First-principles data

MgAs2O6 (space group P-31m) / GGA-PBEsol / bulk modulus B 144 GPa